Task: estimate the PBEsol result for tetragonal Sc4CSn2 (#139).
Answer: volume of the unit cell (14 atoms) 287.5 Å³

Task: estimate the r2SCAN result for monoclinic GeC3O8 (#5).
Answer: conventional cell volume 212.6 Å³, number of formula units Z 2 and volume per atom 8.858 Å³